Calculated properties

RbMgCuTe₂ (space group I4̄m2, tetragonal), uniaxially strained by +3% along [110] / hybrid DFT (HSE06) (remark: doubtful) / hole conductivity effective mass (directional harmonic mean) 0.672 m_0
GeCl₃F₃Si (space group C2/m, monoclinic), P = 4 GPa / rVV10 / hole conductivity effective mass (directional harmonic mean) 1.271 m_0
Ca₄H₆BrCl (space group C2/m, monoclinic) / optB88-vdW / hole conductivity effective mass (directional harmonic mean) 0.263 m_0
Na₂H₂I₃Br (space group Fmm2, orthorhombic) / MS1 (remark: doubtful) / hole conductivity effective mass (directional harmonic mean) 0.739 m_0
CaPO3 (space group R-3) / DFT (r2SCAN) / hole conductivity effective mass (directional harmonic mean) 0.962 m_0 / 50th-percentile optical transition energy 7.695 eV
Al₅PSb₄ (space group R3m, rhombohedral), under biaxial strain of +0.5% in the (0001) plane / DFT (r2SCAN) / hole conductivity effective mass (directional harmonic mean) 0.227 m_0 / strain energy Es 0.560 meV atom⁻¹ / mean in-plane stress σ∥ (positive = tensile) 0.644 GPa
BaBi2O4 (space group R-3m) / DFT (PBEsol) / hole conductivity effective mass (directional harmonic mean) 1.270 m_0
C₁₁H₈BrN₃O (space group P1̄, triclinic), P = 4 GPa / rVV10 / hole conductivity effective mass (directional harmonic mean) 1.770 m_0
Cs₂Ca₂AsP (space group P4mm, tetragonal) / mBEEF (remark: doubtful) / hole conductivity effective mass (directional harmonic mean) 1.441 m_0
Ge₉Si (space group I4̄, tetragonal) / DFT (PBEsol) (remark: doubtful: the gap is so narrow that the bands may be inverted) / hole conductivity effective mass (directional harmonic mean) 0.038 m_0
Ba₄SrPbCa₂Se₆S₂ (space group P1, triclinic) / hybrid DFT (HSE06) (remark: doubtful) / hole conductivity effective mass (directional harmonic mean) 0.694 m_0
Sb2ScAlO6 (space group R3m) / DFT-LDA / hole conductivity effective mass (directional harmonic mean) 1.529 m_0 / isotropic shear modulus μ (Hill approximation) 45.16 GPa / Hill-averaged Young's modulus 119.2 GPa / C11 224.6 GPa / C12 100.8 GPa / C13 46.29 GPa
MgAlGaSe4 (space group P2), 2 + 2 superlattice / DFT (PBEsol) (remark: doubtful) / hole conductivity effective mass (directional harmonic mean) 0.943 m_0
CsCl-type CaO, P = 4 GPa / DFT (r2SCAN) / hole conductivity effective mass (directional harmonic mean) 0.724 m_0
K₂Bi₂O₂SSe (space group P4mm, tetragonal) / r2SCAN+D3(BJ) / hole conductivity effective mass (directional harmonic mean) 1.062 m_0
Mn₃MoO₆ (space group R3̄, rhombohedral) / TASK / hole conductivity effective mass (directional harmonic mean) 1.644 m_0 / highest spin moment of any atom 4.525 μB / 50th-percentile optical transition energy 1.486 eV